{"compound": "C28H22N2O18Sm2", "space_group": "P-1, no. 2", "method": "r2SCAN+rVV10 shifted to the HSE06 gap", "remark": "4f levels left out", "E_onset (direct absorption, α = 1/μm) [eV]": 4.10, "theoretical E_onset − E_g [eV]": 0.04, "E_onset (direct absorption, α = 10/μm) [eV]": 4.11, "direct contribution to the absorption coefficient at 589 nm [per μm]": 0.00, "photovoltaic efficiency limit of a 0.5 μm film from direct optical transitions [%]": 0.0}